Calculations on P4₂/mnm IrO₂(110) with a P4₂/mnm RuO₂(110) overlayer with r²SCAN+rVV10 yield a work per unit area to separate the interface into two free surfaces of 3.81 J/m2, a minimum interfacial distance of 1.93 angstrom and a contact potential difference of -0.56 eV.

With PET-MAD-S 1.6+D3(BJ) (machine-learned potential), we obtain for K₅H₄I (Immm) a lowest Γ-point phonon frequency excluding acoustic modes (imaginary reported as negative) of -40.60 cm^-1.

With r2SCAN, we obtain for La₆RuPt₃ (P2₁/c) an average Bader charge of La of 1.27 e, an average Bader charge of Ru of -1.85 e and an average Bader charge of Pt of -1.92 e.

Calculations on zinc pyroarsenate (C2/c) with r2SCAN yield an elastic modulus c46 of -5.0 GPa.

With r2SCAN, we obtain for Sc6MnBi2 (P-62m) an absolute local spin moment on Sc including SOC of 0.45 μ_B, an absolute local spin moment on Mn including SOC of 3.50 μ_B and a net spin moment with SOC of 1.19 μB per formula unit.

Calculations on Pd₆In₂Sb (P-62m) with r2SCAN yield a ΔH_f of -0.49 eV per atom.

Calculations on AlW(BO3)2 (R-3) (temperature: 300, grain: 20, mass of: Al, mass: 183.8) with Boltzmann equation in r²SCAN+U, with Al's mass set to 183.8 (remark: without scattering by spins) yield a κ_l,avg (300 K, BTE, r2SCAN+U, mass of one element modified) of 26.65 W m⁻¹ K⁻¹, a largest principal value of the r2SCAN+U BTE lattice thermal conductivity tensor at 300 K after mass substitution on one element of 28.70 W m⁻¹ K⁻¹, a r2SCAN+U BTE phonon thermal conductivity κ_ph in the direction of poorest heat conduction at 300 K, with one element's atomic mass changed of 22.55 W m⁻¹ K⁻¹, a ratio of κ_ph in the most conductive direction to that in the least conductive at 300 K with one element assigned a different mass (BTE, r2SCAN with Hubbard U) of 1.27, an average κ_L without isotope scattering at 300 K (r2SCAN+U BTE, one element's mass changed) of 26.98 W m⁻¹ K⁻¹ and an a-axis phonon thermal conductivity κ_ph at T = 300 K (Boltzmann transport, r2SCAN with Hubbard U, one element's mass artificially changed) of 28.70 W m⁻¹ K⁻¹.

Calculations on Cu₃HfTe₄ (P-43m) with the RPA on formation and cohesion (on r²SCAN's orbitals) yield a compound formation energy from RPA total energies of -0.39 eV per atom and a RPA cohesive energy of 3.51 eV per atom.